CeCoIn5 (P4/mmm, HoCoGa5 type) | measured | Sommerfeld coefficient 290 mJ/(mol K²)
Nb0.75Zr0.25 (Im-3m, bcc) | measured | Sommerfeld coefficient 8.9 mJ/(mol K²)
YbPd (Pm-3m, polycrystal, CsCl-type, residual C/T as T approaches 0 K, in magnetically ordered state, approximate) | measured | Sommerfeld coefficient 220 mJ/(mol K²)
Zr0.25Nb0.75 (bcc) | measured | Sommerfeld coefficient 8.9 mJ/(mol K²)
Ca | measured | Sommerfeld coefficient 3.1 mJ/(mol K²)
YC1.35 (I-43d, sesquicarbide, Pu2C3 type) | measured | Sommerfeld coefficient 2.8 mJ/(mol K²)
CeInCu2 (Fm-3m, cubic Heusler type, approximate, value at 1 K, 1 K) | measured | Sommerfeld coefficient 1200 mJ/(mol K²)
CeRuSi | measured | Sommerfeld coefficient 220 mJ/(mol K²)
URhGa (P-62m, ZrNiAl type, low-temperature C/T, lowest T or extrapolated to 0 K) | measured | Sommerfeld coefficient 40 mJ/(mol K²)
CeRu2Si2 | measured | Sommerfeld coefficient 370 mJ/(mol K²)
TiBe2 (Fd-3m, cubic Laves phase, fit with spin-fluctuation T^2 lnT term) | measured | Sommerfeld coefficient 56 mJ/(mol K²)
CeIn3 (Pm-3m, AuCu3 type) | measured | Sommerfeld coefficient 140 mJ/(mol K²)
LaMg3 | measured | Sommerfeld coefficient 3.7 mJ/(mol K²)
CeAl3 (low-temperature limit, approximate) | measured | Sommerfeld coefficient 1600 mJ/(mol K²)
Au | measured | Sommerfeld coefficient 0.73 mJ/(mol K²)
Ta (bcc) | measured | Sommerfeld coefficient 6 mJ/(mol K²)
Ti4AlN3 | measured | Sommerfeld coefficient 8.2 mJ/(mol K²)
La (β) | measured | Sommerfeld coefficient 11 mJ/(mol K²)
K (bcc) | measured | Sommerfeld coefficient 2 mJ/(mol K²)
BaPt4Ge12 (filled skutterudite) | measured | Sommerfeld coefficient 42 mJ/(mol K²)
CeSn3 | measured | Sommerfeld coefficient 40 mJ/(mol K²)
Nb | measured | Sommerfeld coefficient 7.7 mJ/(mol K²)
CePdAl | measured | Sommerfeld coefficient 270 mJ/(mol K²)
Ti0.5Nb0.5 | measured | Sommerfeld coefficient 11 mJ/(mol K²)
NbC0.83 (ordered Nb6C5, ordered) | measured | Sommerfeld coefficient 2.8 mJ/(mol K²)
NiZr (Cmcm, CrB type) | measured | Sommerfeld coefficient 4 mJ/(mol K²)
CeCu2Si2 (sample with Tc 0.53 K) | measured | Sommerfeld coefficient 830 mJ/(mol K²)
La2Au3Sn6 (Cmcm, polycrystal, La2Zn3Ge6 type, from C/T fit at 0.4-4 K) | measured | Sommerfeld coefficient 1.2 mJ/(mol K²)
CeAl3 (heavy-fermion state, below 1 K) | measured | Sommerfeld coefficient 1600 mJ/(mol K²)
LuCo2 (zero field, at 0 K) | measured | Sommerfeld coefficient 27 mJ/(mol K²)
LaB6 (zone melted, fit 2 to 6 K, 2 to 6 K) | measured | Sommerfeld coefficient 2.6 mJ/(mol K²)
Zn (hcp) | measured | Sommerfeld coefficient 0.66 mJ/(mol K²)